Ta<sub>3</sub>NbSe<sub>3</sub>S<sub>3</sub> (Pm, monoclinic) by PET-OMat-S (machine-learned potential) → mean atomic volume 19.4 A^3/atom
AgTl<sub>2</sub>AlF<sub>6</sub> (Fm-3m, cubic) by HSE06+BSE → binding energy of the lowest zero-momentum exciton 1.707 eV, real part of the complex refractive index at 589 nm with excitonic effects 1.819
Ba<sub>3</sub>Lu<sub>4</sub>O<sub>9</sub> (R32, rhombohedral), Lu-on-Ba antisite defect, 3a (0, 0, 0) by r2SCAN with HSE06 band edges (remark: The perfect crystal gains by a distortion that a defect or a carrier set off in another calculation, so it is probably unstable at 0 K, and these numbers are for the undistorted form; From another starting structure this defect rearranged the whole cell, so a lower form exists, its energies are upper limits, and its levels may be wrong) → zero-phonon energy for hole capture at a centre of charge 0 4.08 eV, relaxation energy E<sub>rel</sub> (hole capture, initial charge 0) 0.55 eV, ⟨ħω⟩ (h⁺ capture, initial q = 0) 45 meV, lower bound on the HR factor for hole capture at charge 0 12.3, classical barrier for nonradiative hole capture in charge state 0 5.65 eV, photoluminescence peak energy for radiative recombination of a valence-band hole with the defect in charge state 0 3.53 eV
Al2Te2Se (Imm2) by r2SCAN+SOC → r2SCAN gap with SOC 2.22 eV
BaMg(CO<sub>3</sub>)<sub>2</sub> (barium magnesium carbonate) (R-3, rhombohedral), Mg-on-Ba antisite defect, defect formation energy minimized over growth conditions by r2SCAN with HSE06 band edges (remark: further charges may be stable) → defect formation energy with E<sub>F</sub> halfway between the VBM and CBM 2.05 eV
HfSiO4 (P63mc) by HSE06+BSE → binding energy of the lowest zero-momentum exciton 1.190 eV, real part of the complex refractive index at 589 nm with excitonic effects 1.574
Ba<sub>3</sub>ScInN<sub>4</sub> (P-1, triclinic) by r2SCAN → mass per unit volume 4.75 g/cm^3, formation energy with respect to competing phases 110 meV/atom, cohesive energy (E<sub>coh</sub>) 4.41 eV/atom, DOS at the Fermi level 0.24 per eV per atom
K<sub>2</sub>Au(HF<sub>2</sub>)F<sub>4</sub> (P-1, triclinic) by r2SCAN shifted to the HSE06 gap → refractive index for 589 nm light polarised at an angle of 42° to the b-axis 1.40, RI at 589 nm (47° from the c axis) 1.52, principal refractive index at 589 nm (54° from a) 1.53